Simulation summary

Y4TiCo5 (space group P4/mmm) by r²SCAN → Drude plasma energy ħΩ_p 4.08 eV, root-mean-square Fermi velocity 4.94 ×10⁵ m/s, product of resistivity and mean free path 15.3 ×10⁻¹⁶ Ω m², smallest principal plasma frequency 3.41 eV, largest principal plasma frequency 4.38 eV, ρλ along the most favorable axis 13.4 ×10⁻¹⁶ Ω m²
Sn₃Sb₈ (space group R-3m, rhombohedral) by r2SCAN+rVV10 → Drude plasma energy ħΩ_p 3.00 eV, root-mean-square Fermi velocity 7.03 ×10⁵ m/s, product of resistivity and mean free path 42.8 ×10⁻¹⁶ Ω m², smallest principal plasma frequency 2.42 eV, largest principal plasma frequency 3.25 eV, ρλ along the most favorable axis 37.5 ×10⁻¹⁶ Ω m²
Pd₈AlP₂ (space group C2/m, monoclinic) by r²SCAN → Drude plasma energy ħΩ_p 3.90 eV, root-mean-square Fermi velocity 5.18 ×10⁵ m/s, product of resistivity and mean free path 17.9 ×10⁻¹⁶ Ω m², smallest principal plasma frequency 3.55 eV, largest principal plasma frequency 4.15 eV, ρλ along the most favorable axis 16.1 ×10⁻¹⁶ Ω m²
Hf₂AsSe₂ (space group R-3m, rhombohedral) by r2SCAN+rVV10 → Drude plasma energy ħΩ_p 3.77 eV, root-mean-square Fermi velocity 6.77 ×10⁵ m/s, product of resistivity and mean free path 23.8 ×10⁻¹⁶ Ω m², smallest principal plasma frequency 1.24 eV, largest principal plasma frequency 4.54 eV, ρλ along the most favorable axis 16.5 ×10⁻¹⁶ Ω m²
MgPtSn (space group Pnma, orthorhombic) by r²SCAN → Drude plasma energy ħΩ_p 4.46 eV, root-mean-square Fermi velocity 7.69 ×10⁵ m/s, product of resistivity and mean free path 20.3 ×10⁻¹⁶ Ω m², smallest principal plasma frequency 3.71 eV, largest principal plasma frequency 5.17 eV, ρλ along the most favorable axis 15.1 ×10⁻¹⁶ Ω m²
ordered Hf₀.₂₅Zr₀.₇₅As₀.₅P₀.₅ (space group P3m1, trigonal) by r²SCAN → Drude plasma energy ħΩ_p 3.00 eV, root-mean-square Fermi velocity 5.07 ×10⁵ m/s, product of resistivity and mean free path 30.1 ×10⁻¹⁶ Ω m², smallest principal plasma frequency 2.32 eV, largest principal plasma frequency 3.29 eV, ρλ along the most favorable axis 25.9 ×10⁻¹⁶ Ω m²
TaV₁₄W (space group Cmmm, orthorhombic) by r²SCAN → Drude plasma energy ħΩ_p 4.91 eV, root-mean-square Fermi velocity 3.20 ×10⁵ m/s, product of resistivity and mean free path 7.24 ×10⁻¹⁶ Ω m², smallest principal plasma frequency 4.06 eV, largest principal plasma frequency 6.00 eV, ρλ along the most favorable axis 5.00 ×10⁻¹⁶ Ω m²
LaPd₄Si₁₂ (space group Im-3, cubic) by r²SCAN → Drude plasma energy ħΩ_p 3.85 eV, root-mean-square Fermi velocity 4.31 ×10⁵ m/s, product of resistivity and mean free path 16.1 ×10⁻¹⁶ Ω m²